At the PBEsol+SOC level, LaAgPt2Al2 [Cccm] (remark: doubtful: it includes the strain energy of another functional's geometry) shows an energy relative to the composition-weighted average of LaAg$_3$Al$_2$ and LaPt$_3$Al$_2$ in their P6/mmm forms of 25.40 meV atom⁻¹.